Calculated properties

r2SCAN gives the (01-11) surface of Pt2Al3 [P-3m1] (remark: on (01−11), with the saddle 0.38 eV below the gas) an E$_{a}$(H$_{2}$S(g) dissociative adsorption, r2SCAN) of 0.00 eV.